Computed values

- fcc Au(110)/orthorhombic CaMnO₃(100) contact: r2SCAN+rVV10 with HSE06 band edges (remark: this method failed a lab check: a barrier's change between two metals on one substrate) n-type SBH 0.232 eV, p-type SBH 1.68 eV